Calculated properties

## NiMn₅Cl₁₂ (C2/m)
r2SCAN+U+rVV10 results
site-averaged Ni spin moment (incl. induced contributions): 2 μ_B

## Sr2CrSbO6 (P21/c)
r2SCAN+U results
site-averaged Cr spin moment (incl. induced contributions): 3 μ_B

## TiAuAl (P63/mmc)
DFT-r2SCAN results
site-averaged Ti spin moment (incl. induced contributions): 0.96 μ_B

## Sr4NiSb3O12 (Im-3m)
DFT-r2SCAN results
site-averaged Ni spin moment (incl. induced contributions): 1.57 μ_B

## Ca₂Mn₂Si₄O₁₁(OH)₄·2H₂O (C2)
r2SCAN+U results
site-averaged Mn spin moment (incl. induced contributions): 4 μ_B

## SrNb(PO₄)₂ (C2/m)
DFT-r2SCAN results
site-averaged Nb spin moment (incl. induced contributions): 1 μ_B

## LiTl₂MnCl₅ (Cmc2₁)
r2SCAN+U+rVV10 results
site-averaged Mn spin moment (incl. induced contributions): 5 μ_B

## ordered Hf₀.₅Ti₀.₅MnIrAl (P4̄m2)
DFT-r2SCAN results
site-averaged Mn spin moment (incl. induced contributions): 4.06 μ_B

## Cu₂CoGa (P4/mmm)
DFT-r2SCAN results
site-averaged Co spin moment (incl. induced contributions): 1.71 μ_B

## CsEuInTe₃ (Cmcm)
r2SCAN+U results
site-averaged Eu spin moment (incl. induced contributions): 6.96 μ_B

## Na₄AgTeO₆ (C2/c)
DFT-r2SCAN results
site-averaged Ag spin moment (incl. induced contributions): 1 μ_B

## BiMoO₄ (Pnc2)
r2SCAN+U results
site-averaged Mo spin moment (incl. induced contributions): 1 μ_B